First-principles data

r²SCAN predicts that the magnesium tantalum niobium nitride Mg<sub>4</sub>TaNbN<sub>6</sub> in C2, No. 5 has a conduction-band effective mass of 0.64 m₀.

AK13 predicts that Hg<sub>3</sub>Mg<sub>6</sub>SeS<sub>5</sub>Te<sub>3</sub> in P31m, No. 157 has a conduction-band effective mass of 0.30 m₀.

r²SCAN+rVV10 predicts that the potassium bismuth telluride K<sub>3</sub>BiTe<sub>3</sub> in P2<sub>1</sub>3, No. 198 has a conduction-band effective mass of 2.20 m₀.

WC predicts that LiAg<sub>2</sub>SbCl<sub>6</sub> in R3, No. 146 has a conduction-band effective mass of 1.01 m₀.

r²SCAN predicts that TlAgMg2S4 in I-42m has a conduction-band effective mass of 0.26 m₀.

r²SCAN gives CsCaAsO<sub>4</sub> in P2<sub>1</sub>/m, No. 11 a conduction-band effective mass of 0.48 m₀.

r²SCAN gives Na<sub>3</sub>TaF<sub>8</sub> (sodium octafluorotantalate) in C2/c, No. 15 a conduction-band effective mass of 16.00 m₀.

HLE17 predicts that GeBi<sub>2</sub>Se<sub>4</sub> in R-3m, No. 166 has a conduction-band effective mass of 0.21 m₀.

WC gives Ca2Ga4SO7 in R3m a conduction-band effective mass of 0.28 m₀.

r²SCAN+rVV10 gives SnI<sub>2</sub>O<sub>6</sub>F<sub>2</sub> in P2<sub>1</sub>, No. 4 a conduction-band effective mass of 1.10 m₀.

r²SCAN predicts that the magnesium mercury zinc fluoride MgHgZnF<sub>6</sub> in P-31c, No. 163 has a conduction-band effective mass of 0.53 m₀.

sX-LDA predicts that the strontium zinc oxide Sr<sub>2</sub>ZnO<sub>3</sub> in P-3m1, No. 164 has a conduction-band effective mass of 0.35 m₀.

r²SCAN+rVV10 predicts that Na4Cd3(CO3)4(OH)2 in P21/c has a conduction-band effective mass of 0.67 m₀.

r²SCAN+rVV10 gives C<sub>3</sub>H<sub>16</sub>Cd<sub>2</sub>N<sub>2</sub>O<sub>14</sub>S<sub>3</sub> in P-1, No. 2 a conduction-band effective mass of 0.79 m₀.

r²SCAN+rVV10 gives KGdTeSe in R3m, No. 160 a conduction-band effective mass of 0.66 m₀.

WC predicts that the aluminum gallium sulfide AlGaS<sub>3</sub> in Cc, No. 9 has a conduction-band effective mass of 0.28 m₀.